Calculated properties

RbAcSe₂ [P6₃/mmc], on the lattice of RbAcTe2 by r²SCAN+D4 → lowest optical phonon at the zone centre (negative if imaginary) 13.48 cm⁻¹, mean electronic relative permittivity 4.131, long-wavelength refractive index (mean over directions) 2.032, birefringence (extraordinary less ordinary index) -0.240